Calculations on non-crystalline La–Zr–O–N (39.2 at.% La, 4.4 at.% Zr, 34.4 at.% O and 22 at.% N) with r2SCAN+rVV10 (remark: a learned potential made the glass; this method failed its lab check; its conductivities tend to be low) yield an Allen-Feldman thermal conductivity at 600 K of 0.746 W/(m K).
With r2SCAN+rVV10, we obtain for non-crystalline BCN (atomic ratio B:C:N = 18:65:17, mass density 2.546 g cm⁻³) (remark: a learned potential made the glass; this method failed its lab check; its conductivities tend to be low) an Allen-Feldman thermal conductivity at 600 K of 2.88 W/(m K).
Calculations on amorphous Ge18Te66Se16 with r2SCAN+rVV10 (remark: a learned potential made the glass; this method failed its lab check; its conductivities tend to be low) yield an Allen-Feldman thermal conductivity at 100 K of 0.117 W/(m K), an Allen-Feldman thermal conductivity at 150 K of 0.120 W/(m K), an Allen-Feldman thermal conductivity at 200 K of 0.122 W/(m K), an Allen-Feldman thermal conductivity at 250 K of 0.123 W/(m K), an Allen-Feldman thermal conductivity at 400 K of 0.123 W/(m K) and an Allen-Feldman thermal conductivity at 500 K of 0.124 W/(m K).
With r2SCAN+rVV10, we obtain for non-crystalline Si–Zr–O–N (29.5 at.% Si, 9.8 at.% Zr, 24.9 at.% O and 35.8 at.% N) (remark: a learned potential made the glass; this method failed its lab check; its conductivities tend to be low) an Allen-Feldman thermal conductivity at 100 K of 0.412 W/(m K), an Allen-Feldman thermal conductivity at 150 K of 0.614 W/(m K), an Allen-Feldman thermal conductivity at 200 K of 0.764 W/(m K), an Allen-Feldman thermal conductivity at 250 K of 0.877 W/(m K), an Allen-Feldman thermal conductivity at 400 K of 1.08 W/(m K) and an Allen-Feldman thermal conductivity at 500 K of 1.15 W/(m K).
With r2SCAN+rVV10, we obtain for non-crystalline Si:H (76 at.% Si and 24 at.% H, mass density 2.240 g cm⁻³) (remark: a learned potential made the glass; this method failed its lab check; its conductivities tend to be low) an Allen-Feldman thermal conductivity at 600 K of 0.639 W/(m K).
Calculations on non-crystalline SiBC:H (25 at.% Si, 58 at.% B, 8 at.% C and 9 at.% H, mass density 1.872 g cm⁻³) with r2SCAN+rVV10 (remark: a learned potential made the glass; this method failed its lab check; its conductivities tend to be low) yield an Allen-Feldman thermal conductivity at 100 K of 0.314 W/(m K), an Allen-Feldman thermal conductivity at 150 K of 0.456 W/(m K), an Allen-Feldman thermal conductivity at 200 K of 0.554 W/(m K), an Allen-Feldman thermal conductivity at 250 K of 0.620 W/(m K), an Allen-Feldman thermal conductivity at 400 K of 0.724 W/(m K) and an Allen-Feldman thermal conductivity at 500 K of 0.755 W/(m K).
Calculations on non-crystalline GeSbTe (atomic ratio Ge:Sb:Te = 8:8:84) with r2SCAN+rVV10 (remark: a learned potential made the glass; this method failed its lab check; its conductivities tend to be low) yield an Allen-Feldman thermal conductivity at 100 K of 0.129 W/(m K), an Allen-Feldman thermal conductivity at 150 K of 0.133 W/(m K), an Allen-Feldman thermal conductivity at 200 K of 0.134 W/(m K), an Allen-Feldman thermal conductivity at 250 K of 0.135 W/(m K), an Allen-Feldman thermal conductivity at 400 K of 0.136 W/(m K) and an Allen-Feldman thermal conductivity at 500 K of 0.136 W/(m K).
Calculations on non-crystalline Al32.1Mg5.6Ta2.4O59.8 with r2SCAN+rVV10 (remark: a learned potential made the glass; this method failed its lab check; its conductivities tend to be low) yield an Allen-Feldman thermal conductivity at 600 K of 1.66 W/(m K).
Calculations on non-crystalline La17.4Nb16.1O66.4 with r2SCAN+rVV10 (remark: a learned potential made the glass; this method failed its lab check; its conductivities tend to be low) yield an Allen-Feldman thermal conductivity at 600 K of 0.802 W/(m K).
Calculations on non-crystalline SiCNO (atomic ratio Si:C:N:O = 65:8:18:9, mass density 2.671 g cm⁻³) with r2SCAN+rVV10 (remark: a learned potential made the glass; this method failed its lab check; its conductivities tend to be low) yield an Allen-Feldman thermal conductivity at 600 K of 0.961 W/(m K).
Calculations on non-crystalline GeSbSeS (atomic ratio Ge:Sb:Se:S = 24:19:44:13) with r2SCAN+rVV10 (remark: a learned potential made the glass; this method failed its lab check; its conductivities tend to be low) yield an Allen-Feldman thermal conductivity at 600 K of 0.158 W/(m K).
With r2SCAN+rVV10, we obtain for non-crystalline Al26.2Si9.9B1.9O62 (remark: a learned potential made the glass; this method failed its lab check; its conductivities tend to be low) an Allen-Feldman thermal conductivity at 100 K of 0.479 W/(m K), an Allen-Feldman thermal conductivity at 150 K of 0.732 W/(m K), an Allen-Feldman thermal conductivity at 200 K of 0.922 W/(m K), an Allen-Feldman thermal conductivity at 250 K of 1.06 W/(m K), an Allen-Feldman thermal conductivity at 400 K of 1.30 W/(m K) and an Allen-Feldman thermal conductivity at 500 K of 1.38 W/(m K).